Calculated properties

Al$_{2}$BaSn$_{3}$ (P6/mmm, No. 191)
functional: TM
remark: doubtful
density of states within about 0.2 eV of the Fermi level: 0.517 states/eV per atom

silicon lanthanum aluminum oxide glass (La/(Si+La+Al) = 0.36, Al/(Si+La+Al) = 0.08)
functional: r2SCAN+rVV10
remark: a learned potential made the glass
mean Born charge (Al): 2.72 e
mean Born charge (La): 3.97 e
mean Born charge (O): -1.93 e
mean Born charge (Si): 3.23 e

C$_{12}$H$_{8}$F$_{2}$N$_{2}$O$_{2}$ (P-1, No. 2)
functional: r2SCAN+rVV10
electrons per atom (filled shells, C 2p): 2.5
band centre from the valence band top (filled shells, C 2p): -5.59 eV
electrons per atom (filled shells, H 1s): 0.6
band centre from the valence band top (filled shells, H 1s): -6.62 eV
electrons per atom (filled shells, O 2p): 4.6
band centre from the valence band top (filled shells, O 2p): -5.22 eV

strontium boroarsenate (P3$_{1}$, No. 144)
functional: HSE06
theoretical band gap: 5.81 eV

CuGaSe$_{4}$Zn$_{2}$ (R3m, No. 160)
functional: r2SCAN
absorption of a small sphere in water (400 to 700 nm): 5.4 μm²/μm³
absorption of a small sphere in water (700 to 1350 nm): 8.5 μm²/μm³

C$_{8}$H$_{12}$Cl$_{6}$N$_{6}$O$_{2}$Sn (P-1, No. 2)
functional: r2SCAN+rVV10 shifted to the HSE06 gap
refractive index at 589 nm (at 31° from b): 1.65
refractive index at 589 nm (at 51° from a): 1.85
refractive index at 589 nm (at 39° from a): 1.98

perovskite NiO$_{3}$Yb (P2$_{1}$/c, No. 14)
functional: r2SCAN+U
electrons per atom (filled shells, Yb 5d): 1.1
band centre from the valence band top (filled shells, Yb 5d): -3.74 eV
electrons per atom (filled shells, Yb 4f): 13
band centre from the valence band top (filled shells, Yb 4f): -1.75 eV
electrons per atom (filled shells, Ni 3d): 8.1
band centre from the valence band top (filled shells, Ni 3d): -3.69 eV

ScZrPS6 (C2/c)
functional: r2SCAN+rVV10
formation energy: -1.27 eV per atom

Cu(111) [Fm-3m]/AcCl$_{3}$(10-10) [P6$_{3}$/m] interface
functional: r2SCAN+rVV10
shortest distance across: 2.37 Å
interface dipole: 0.316 eV

Ca$_{2}$MnN$_{4}$W (Pmn2$_{1}$, No. 31), 300 K
functional: r2SCAN
lattice thermal conductivity within one 100 nm grain (a): 6.0 W/(m K)
lattice thermal conductivity within one 100 nm grain (b): 3.8 W/(m K)
lattice thermal conductivity within one 100 nm grain (c): 6.3 W/(m K)

HfNi$_{4}$Si$_{2}$ (P4$_{2}$/mnm, No. 136)
functional: r2SCAN
volume: 12.3 Å³ per atom

GeRb$_{2}$S$_{3}$ (C2/m, No. 12), Sb$_{Ge}$, defect formation energy minimized over growth conditions
functional: r2SCAN+rVV10 with HSE06 band edges
formation energy with Fermi level at valence band top (charge +1): -0.63 eV
formation energy with Fermi level at valence band top (charge 0): 1.01 eV
formation energy with Fermi level at valence band top (charge -1): 2.90 eV

SSeZr (Pmn2$_{1}$, No. 31), free-standing 2D crystal, 2-layer stack
functional: r2SCAN+D3(BJ)
hole mass (harmonic mean over directions): 0.236 m_e

Ba$_{2}$O$_{9}$V$_{3}$ (P2$_{1}$, No. 4)
functional: SCAN
theoretical widest gap near the Fermi level: 1.220 eV
theoretical gap between filled and empty levels: 0.874 eV

In$_{2}$Li$_{2}$STe$_{3}$ (C2, No. 5), Sb$_{Te}$ (site 1 of 2), 1/12 substitution
functional: HSE06
remark: doubtful: it includes the strain energy of another functional's geometry
substitution energy: 1.64 eV

Cr$_{2}$O$_{6}$U (P-31m, No. 162)
functional: r2SCAN+U
vibrational free energy (50 K): 69 meV/atom
vibrational free energy (100 K): 68 meV/atom
vibrational free energy (200 K): 62 meV/atom
vibrational free energy (298 K): 48 meV/atom
vibrational free energy (600 K): -30 meV/atom
vibrational free energy (1000 K): -188 meV/atom